Within r²SCAN, CuCa2GeSi2 [Fmmm, #69] is found to have an electron occupation of the 3d subshell per copper atom of 9.8, a band center ε_3d − E_F of occupied Cu states of -3.58 eV, an electron occupation of the 4s subshell per germanium atom of 1.4, a band center ε_4s − E_F of occupied Ge states of -9.09 eV, an electron occupation of the 4p subshell per germanium atom of 3.6 and a band center ε_4p − E_F of occupied Ge states of -2.96 eV. Ag2Te3Se4 [C2/c] was studied in r2SCAN+rVV10, where its plasma energy equals 1.77 eV, its root mean square (RMS) electron velocity on the Fermi surface equals 3.06 ×10⁵ m/s, its product of electrical resistivity ρ and carrier mean free path λ equals 52.1 ×10⁻¹⁶ Ω m², its lowest Drude plasma frequency equals 1.33 eV, its Drude plasma energy (maximum over directions) equals 2.40 eV and its electrical resistivity times electron mean free path (ρ·λ) for transport along the best axis equals 31.2 ×10⁻¹⁶ Ω m². BaRhCu [P-6m2] was studied in r²SCAN, where its ΔH_f equals -0.1 eV per atom. Within HSE06, Ga3V4Ta4Ge [P2/m, #10] is found to have a density of states within about 0.4 eV of the Fermi energy of 0.482 states/eV per atom and a formation energy referenced to the Imma phases of TaVGa and TaVGe of -15.3 meV/atom. SmCo(SeO3)2Cl [P-1] was studied in HSE06 (remark: 4f moments left out), where its largest unsigned sphere-projected magnetic moment among cobalt sites equals 2.62 μB. Within r2SCAN with HSE06 band edges, interstitial S in KNaS [Pnma] (remark: further charges may be stable) is found to have a number of unpaired electrons (q = 0) of 0.00 and a number of unpaired electrons (q = -1) of 1. GaNi2LaGe [P4/nmm, #129] was studied in r²SCAN, where its cell volume per atom equals 17 Å^3/atom. Within r2SCAN+rVV10, amorphous In2O3-SnO2-SiO2-GeO2 (molar ratio 29.9:40.3:22.1:7.8) (remark: a learned potential made the glass) is found to have a vibrational specific heat (harmonic, T = 100 K) of 0.172 J g⁻¹ K⁻¹, a vibrational specific heat (harmonic, T = 150 K) of 0.252 J g⁻¹ K⁻¹, a vibrational specific heat (harmonic, T = 200 K) of 0.315 J g⁻¹ K⁻¹, a vibrational specific heat (harmonic, T = 250 K) of 0.363 J g⁻¹ K⁻¹, a vibrational specific heat (harmonic, T = 300 K) of 0.400 J g⁻¹ K⁻¹ and a vibrational specific heat (harmonic, T = 400 K) of 0.448 J g⁻¹ K⁻¹. Within r²SCAN, Au6Pd3Mn2 [C2/m, #12] is found to have a N(E_F) with SOC of 0.33 per eV per atom. Within r²SCAN, Ba8InSn2 [C2/m] is found to have a shear elastic modulus of 9.4 GPa, a Young's modulus E of 23.7 GPa, a ν of 0.26, a density ρ of 4.64 g/cm3, a bulk modulus of 15.9 GPa and an A^U of 0.66. Mg3ZnO4 [R-3m] was studied in r²SCAN, where its electron occupation of the 3d subshell per zinc atom equals 9.9, its normalized first moment of the occupied Zn 3d projected density of states about the VBM equals -4.28 eV, its electron occupation of the 2p subshell per oxygen atom equals 5.5 and its normalized first moment of the occupied O 2p projected density of states about the VBM equals -2.25 eV. Within r2SCAN+rVV10, KAlBr6 [P1] is found to have an E above hull of 31 meV/atom, a crystal binding energy relative to isolated atoms of 2.84 eV per atom and a density ρ of 3.38 g/cm3. NpNaO4 [Cmmm, #65] was studied in r²SCAN, where its density ρ equals 6.30 g/cm3. Co3SnGe2 [P6/mmm, #191] was studied in LDA, where its frequency of the lowest Γ-point optical mode (negative values denote imaginary frequencies) equals 97.50 cm⁻¹. Within WC, TiCu2S2Te [Imm2, #44] (remark: doubtful: it includes the strain energy of another functional's geometry) is found to have a ΔH_f of -0.6 eV per atom. the Fm-3m SrF2(110)/Pm-3m ScF3(110) heterojunction was studied in r2SCAN+rVV10 with HSE06 band edges, where its valence band offset of SrF2 with respect to ScF3 equals -0.603 eV and its conduction band offset of SrF2 with respect to ScF3 equals -0.325 eV. ZrLa2S5 [Pnma, #62] (300 K) was studied in r²SCAN, where its lattice thermal conductivity along the a axis within a single 100 nm grain equals 1.2 W m-1 K-1, its intragrain lattice thermal conductivity along b for a grain size of 100 nm equals 2.1 W m-1 K-1 and its phonon thermal conductivity in the c direction inside one 100 nm grain equals 1.6 W m-1 K-1. Within r²SCAN, SnAgTm [P63mc, #186] is found to have a real permittivity ε′ at 633 nm of 16 and an imaginary part of the dielectric function at 633 nm of 34. Within r2SCAN+rVV10, germanium diiodide (GeI2) [R-3m, #166] is found to have a hole effective mass in the ab plane of 1.2 mₑ and a c-axis hole mass m_h,c of 1.2 mₑ. Within r²SCAN, Y6WO12 [R-3] (at 600 K) is found to have an a-axis phonon thermal conductivity κ_ph of 2.4 W m-1 K-1, a lattice contribution to the b-axis thermal conductivity of 2.4 W m-1 K-1 and a lattice thermal conductivity along the c axis of 2.9 W m-1 K-1. W2Nb [I4/mmm, #139] was studied in r²SCAN, where its 4d-projected local density of states at the Fermi level per eV per niobium atom equals 0.31 and its 5d-projected local density of states at the Fermi level per eV per tungsten atom equals 0.24. Within revPBE+D3, trigonal lithium hexafluorozirconate is found to have a frequency of the highest optical mode at Γ with LO–TO splitting of 609 cm⁻¹. Within r2SCAN+rVV10, Fm-3m Pt(111) deposited on R-3m NaRhO2(0001), fit 2 (remark: this method failed a lab check: work of separation) is found to have an ideal work of separation (W_sep) of 1.31 J m⁻². Within r²SCAN, the (102) surface plane of tetragonal ruthenium sesquisilicide (remark: may be polar) is found to have a surface energy γ of 1.8 J m⁻². CuPdHf4 [Cmmm, #65] was studied in r²SCAN, where its bulk modulus K equals 135 GPa. Within r²SCAN, ZrHf3O [Cm, #8] is found to have a nearest-neighbour Hf–O distance of 2.20 angstrom, a nearest-neighbour Zr–O distance of 2.28 angstrom and a nearest-neighbour Hf–Zr distance of 3.15 angstrom. Ag4Mg4Sr3 [Immm, #71] was studied in r²SCAN, where its bulk modulus K equals 38 GPa. BiYRb2S4 [P2/m, #10] was studied in PBEsol (remark: doubtful), where its hole conductivity effective mass (directional harmonic mean) equals 0.533 mₑ. Within r²SCAN, ZnHf2ScN [P4/mmm, #123] (remark: metallic, and in good metals electrons carry most of the heat) is found to have a B/G of 1.49, a compressional wave velocity of 5.38 km/s, a transverse sound velocity of 3.20 km/s, a Debye-averaged speed of sound of 3.54 km/s, a Debye temperature of 413 K and a lower limit of lattice thermal conductivity of 1.0 W m-1 K-1. Within r²SCAN, U2SrS5 [P21/c, #14] is found to have an electric field gradient V_zz at Sr of 3.85 ×10²¹ V/m², a η of the EFG at Sr of 0.36, a Sr quadrupolar coupling magnitude of 28.4 MHz and a highest zero-field quadrupole resonance frequency of the Sr nuclei of 4.68 MHz. Within r²SCAN, Sr2Ca3Pd4 [P21/c] is found to have a ΔH_f of -0.6 eV per atom. Within r2SCAN+SOC, hole-type charge carriers in CuCaP [P63/mmc, #194] (remark: The undoped crystal's own electrons and holes change the coefficient by 10 μV/K or more up to 10¹⁹ per cm³ at 300 K, up to 10²⁰ at 600 K and up to 10²⁰ at 900 K, and the second set's often at heavier doping and lower temperature too. Those values hang on the overlap, and on giving electrons and holes the same relaxation time. r2SCAN can close a real gap. HSE06 gives these bands a gap of 0.40 eV) is found to have a maximum S²σ/τ at 300 K of 4.0 ×10¹⁰ W/(m K² s), a maximum S²σ/τ at 600 K of 12 ×10¹⁰ W/(m K² s) and a maximum S²σ/τ at 900 K of 21 ×10¹⁰ W/(m K² s).